## Ni4O5 (No. 87)
r2SCAN results
bulk modulus: 157 GPa

## NiAs-type chromium(II) selenide
r2SCAN results
bulk modulus: 85 GPa

## FePt2Ag (No. 123)
SevenNet-0 (machine-learned potential) results
elastic constant C44: 57.71 GPa
Poisson's ratio (Hill average): 0.335
longitudinal speed of sound in a polycrystal: 3.783 km/s
transverse speed of sound in a polycrystal: 1.884 km/s
elastic Debye temperature: 254.9 K

## (10-10)-oriented Hf3Au2CuAl3 surface (No. 189), 5.8-Å-thick slab
HSE06 results
work function: 3.93 eV

## Sr3Zn4In2 (No. 12)
r2SCAN results
mean Bader charge (Sr): 1.34 e
mean Bader charge (Zn): -0.62 e
mean Bader charge (In): -0.77 e

## CaMgAuIn (No. 12)
r2SCAN results
quadrupole coupling size (Mg): 6.16 MHz
highest NQR line (Mg): 1.76 MHz
field gradient Vzz (In): 7.62 ×10²¹ V/m²
field gradient's asymmetry (In): 0.49
quadrupole coupling size (In): 142 MHz
highest NQR line (In): 23.3 MHz

## Mn5Rh (No. 189)
LAK results
density of states within about 0.2 eV of the Fermi level: 1.176 states/eV per atom

## Hf2PSe2 (No. 166)
r2SCAN results
root mean square Fermi speed: 0.71 ×10⁶ m/s
coupling weighted logarithmic mean phonon energy: 13 meV
coupling weighted root mean square phonon energy: 18 meV
lambda times mean square phonon energy: 150 meV²
phonon energy below which half of lambda lies: 10 meV
highest phonon energy: 46 meV

## CuGeAsSe (No. 29)
r2SCAN results
electronic permittivity by r2SCAN: 16.39

## Eu2AgSi3 (No. 70)
r2SCAN results
plasma frequency: 1.22 eV
rms Fermi velocity: 1.67 ×10⁵ m/s
resistivity times mean free path: 62.3 ×10⁻¹⁶ Ω m²
lowest plasma frequency: 0.92 eV
highest plasma frequency: 1.40 eV
resistivity times mean free path along best axis: 49.5 ×10⁻¹⁶ Ω m²

## (010)-oriented Ti2V3Si4 surface (No. 14), 12.8-Å-thick slab
HSE06 results
calculated band gap: 0.00 eV

## HfTaN (P4/nmm)
r2SCAN results
resistivity at 300 K: 27.0 μΩ cm

## LaMg (100) on top of Ba2ZnO3 (001)
r2SCAN+rVV10 results
shortest distance across: 2.14 Å
interface dipole: 1.54 eV

## Sr8Ir2In (No. 12)
r2SCAN results
remark: elastically unstable
elastic constant (C11): 46.9 GPa
elastic constant (C12): 17.6 GPa
elastic constant (C13): 17.7 GPa
elastic constant (C22): 54.1 GPa
elastic constant (C23): 13.7 GPa
elastic constant (C33): 38.6 GPa

## CaGe(BO3)2 (No. 148), holes in the valence band
HSE06 with spin–orbit coupling results
Seebeck coefficient at 900 K (doping 1e+18 per cm³): 904 μV/K
Seebeck coefficient at 900 K (doping 1e+19 per cm³): 705 μV/K
Seebeck coefficient at 900 K (doping 1e+20 per cm³): 507 μV/K
Seebeck coefficient at 900 K (doping 1e+21 per cm³): 309 μV/K

## TiVC2 (No. 166)
PBEsol results
formation energy: -0.73 eV/atom